According to r2SCAN + spin-orbit coupling, TmMgGa in P-62m (remark: The undoped crystal's own electrons and holes change the coefficient by 10 μV/K or more up to 10²⁰ per cm³ at 300 K, up to 10²¹ at 600 K and up to 10²¹ at 900 K, and the second set's often at heavier doping and lower temperature too. Those values, of which some even have their sign reversed, hang on the overlap, and on giving electrons and holes the same relaxation time. r2SCAN can close a real gap. In the DFT code and without spin-orbit coupling, HSE06 gives these bands no gap) has an intrinsic a-axis thermopower at 300 K of -10 μV K⁻¹, an intrinsic a-axis thermopower at 600 K of -26 μV K⁻¹, an intrinsic a-axis thermopower at 900 K of -37 μV K⁻¹, a Seebeck coefficient Sc of the undoped material at 300 K of -24 μV K⁻¹, a Seebeck coefficient Sc of the undoped material at 600 K of -41 μV K⁻¹ and a Seebeck coefficient Sc of the undoped material at 900 K of -39 μV K⁻¹.